Computed values

Sc3Au4Si2 (C2/m) / r2SCAN meta-GGA (remark: metallic, and in good metals electrons carry most of the heat) / Pugh ratio (K/G): 2.45 / longitudinal sound velocity: 4.32 km s⁻¹ / transverse sound velocity: 2.22 km s⁻¹ / Debye sound velocity vD: 2.49 km s⁻¹ / Debye characteristic temperature: 282 K / minimal lattice thermal conductivity (k_min): 0.71 W m-1 K-1